Simulation summary

At the DFT-r2SCAN level, Al2Co2Mn2NiRh (space group P-4m2) shows an ε2 at 3 eV excluding the intraband (Drude) term of 17 and an ε2 at 5 eV excluding the intraband (Drude) term of 7.2.
According to DFT-r2SCAN, AsHoS (space group Pnma) has an ε2 at 0.5 eV excluding the intraband (Drude) term of 27, an ε2 at 0.75 eV excluding the intraband (Drude) term of 31, an ε2 at 1 eV excluding the intraband (Drude) term of 24, an ε2 at 1.25 eV excluding the intraband (Drude) term of 21, an ε2 at 1.5 eV excluding the intraband (Drude) term of 27 and an ε2 at 2 eV excluding the intraband (Drude) term of 13.
According to r²SCAN+rVV10, AcBa5S6 (space group C2/m) has an ε2 at 3 eV excluding the intraband (Drude) term of 0.03 and an ε2 at 5 eV excluding the intraband (Drude) term of 3.2.
At the DFT-r2SCAN level, Al4Ir5Mg (space group P4/mmm) shows an ε2 at 3 eV excluding the intraband (Drude) term of 12 and an ε2 at 5 eV excluding the intraband (Drude) term of 7.6.
According to DFT-r2SCAN, MoNb2Ta4 (space group P-1) has an ε2 at 3 eV excluding the intraband (Drude) term of 18 and an ε2 at 5 eV excluding the intraband (Drude) term of 18.
According to DFT-r2SCAN, C2V5 (space group C2/c) has an ε2 at 0.5 eV excluding the intraband (Drude) term of 84, an ε2 at 0.75 eV excluding the intraband (Drude) term of 63, an ε2 at 1 eV excluding the intraband (Drude) term of 53, an ε2 at 1.25 eV excluding the intraband (Drude) term of 43, an ε2 at 1.5 eV excluding the intraband (Drude) term of 34 and an ε2 at 2 eV excluding the intraband (Drude) term of 27.
According to r²SCAN+rVV10, GeTe5Zr4 (space group C2/m) has an ε2 at 0.5 eV excluding the intraband (Drude) term of 15, an ε2 at 0.75 eV excluding the intraband (Drude) term of 12, an ε2 at 1 eV excluding the intraband (Drude) term of 11, an ε2 at 1.25 eV excluding the intraband (Drude) term of 17, an ε2 at 1.5 eV excluding the intraband (Drude) term of 19 and an ε2 at 2 eV excluding the intraband (Drude) term of 11.
At the DFT-r2SCAN level, GaNiPt (space group P6_3/mmc) shows an ε2 at 0.5 eV excluding the intraband (Drude) term of 40, an ε2 at 0.75 eV excluding the intraband (Drude) term of 32, an ε2 at 1 eV excluding the intraband (Drude) term of 33, an ε2 at 1.25 eV excluding the intraband (Drude) term of 31, an ε2 at 1.5 eV excluding the intraband (Drude) term of 24 and an ε2 at 2 eV excluding the intraband (Drude) term of 22.